Calculated properties

crystal & space group & theory & ⟨ε_2^inter⟩ (800–2500 nm) \\
\hline
La10Ge3P3 & P-62m, hexagonal & DFT (r2SCAN) & 23 \\
NiLa2Ge3 & P6/mmm, hexagonal & DFT (r2SCAN) & 20 \\
Ru2ErP2 & I4/mmm, tetragonal & DFT (r2SCAN) & 22 \\
Pt2LaGe & Pnma, orthorhombic & DFT (r2SCAN) & 29 \\
CuIr2Rh & C2/m, monoclinic & DFT (r2SCAN) & 101 \\
CoCaP & P4/nmm, tetragonal & r²SCAN+rVV10 & 31 \\
LaNiRhSnP & P4/nmm & DFT (r2SCAN) & 23 \\
ZrCoAl5 & P4/mmm & DFT (r2SCAN) & 19 \\
Zr5CuIn4 & P4/mmm & DFT (r2SCAN) & 35 \\
BiY4As3 & P6_3/mmc, hexagonal & r²SCAN+rVV10 & 10 \\
Zr5SiSb2 & I4/mcm, tetragonal & DFT (r2SCAN) & 37 \\
Ta2TiB4 & Immm, orthorhombic & DFT (r2SCAN) & 35 \\
Sr2Mg4InSn3 & P-4m2 & DFT (r2SCAN) & 11 \\
Ir2VGa & I4/mmm & DFT (r2SCAN) & 27 \\
Cu3PtBa2Sb4 & P-4m2, tetragonal & DFT (r2SCAN) & 27 \\
Fe4MoV5 & P4/mmm, tetragonal & DFT (r2SCAN) & 37 \\
Ti2Pt9Zn & P4/mmm & DFT (r2SCAN) & 37 \\
Pt3NbCa2Ge4 & P-4m2, tetragonal & DFT (r2SCAN) & 31 \\
Y4ZnN3 & P63/mmc & DFT (r2SCAN) & 19 \\
IrTiZr & Pnma, orthorhombic & DFT (r2SCAN) & 35 \\
Nb3W13 & Amm2 & DFT (r2SCAN) & 28 \\
RuNbGe & Pnma, orthorhombic & DFT (r2SCAN) & 37 \\
Ru3Zr2Y & P4/mmm, tetragonal & DFT (r2SCAN) & 22 \\
Ga2Ag5 & C2/c, monoclinic & DFT (r2SCAN) & 51 \\
ZrTi2Ru3 & P4/mmm & DFT (r2SCAN) & 23 \\
Ga5CuSc6 & Cmmm, orthorhombic & DFT (r2SCAN) & 22 \\
PtSc2Ge2 & P4/mbm, tetragonal & DFT (r2SCAN) & 22 \\
Co5Mn2Ti & I4/mmm, tetragonal & DFT (r2SCAN) & 37 \\
Al10Ir2Sr & Cmcm, orthorhombic & DFT (r2SCAN) & 35 \\
ScCuAg & P4/mmm & DFT (r2SCAN) & 15 \\
In3Cu2Sr & P6/mmm, hexagonal & DFT (r2SCAN) & 33 \\
AlMn2C & R3m, rhombohedral & DFT (r2SCAN) & 29 \\